* Si(OMe)(NMe2)3 at 220 °C: B3LYP-D3(BJ) energies with OrbMol vibrations in transition-state theory and a hole-coating simulation common logarithm of the covered fraction of the less reactive surface -9.08
* N-(trimethylgermyl)dimethylamine at a process temperature of 200 °C: B3LYP-D3(BJ) energies with OrbMol vibrations in transition-state theory and a hole-coating simulation common logarithm of the covered fraction of the less reactive surface -9.07